Calculated properties

With r2SCAN+rVV10, we obtain for orthorhombic RbCa2Cl5 (Immm, orthorhombic) an electron mass (along a) of 0.73 m_e, an electron mass (along b) of 1.0 m_e and an electron mass (along c) of 1.3 m_e.

Calculations on ilmenite-type NiMnO3 with r2SCAN+U yield a rms displacement along one axis at 0 K (Ni) of 0.038 Å, a rms displacement along one axis at 0 K (Mn) of 0.033 Å and a rms displacement along one axis at 0 K (O) of 0.050 Å.

Calculations on Ge7As31Se62 glass (at.%) with r2SCAN+rVV10 (remark: a learned potential made the glass) yield a mean Born charge (As) of 1.67 e, a mean Born charge (Ge) of 2.45 e and a mean Born charge (Se) of -1.12 e.

Calculations on PdGaAl (P4/nmm) with r²SCAN yield an energy of formation of -0.5 eV per atom.